Computed values

compound & method & result \\
\hline
α-SrTa$_2$O$_6$(101)/NaCl-type LiI(111) heterojunction & r²SCAN+rVV10 with HSE06 band edges & valence band step from LiI to SrTa$_2$O$_6$ -2.39 eV; conduction band step from LiI to SrTa$_2$O$_6$ -2.55 eV \\
Fm-3m Na2S(110) on Fm-3m KBr(110) & r²SCAN+rVV10 with HSE06 band edges & valence band step from KBr to Na$_2$S 1.61 eV; conduction band step from KBr to Na$_2$S -0.317 eV \\
R3m BaTiO3(11-20) on Fm-3m Mg2Ge(111) & r²SCAN+rVV10 with HSE06 band edges & valence band step from Mg$_2$Ge to BaTiO$_3$ -3.58 eV; conduction band step from Mg$_2$Ge to BaTiO$_3$ -0.337 eV \\
Fm-3m KCl(100) on R3m KBrO3(11-20) & r²SCAN+rVV10 with HSE06 band edges & valence band step from KBrO$_3$ to KCl -0.0736 eV; conduction band step from KBrO$_3$ to KCl 1.74 eV \\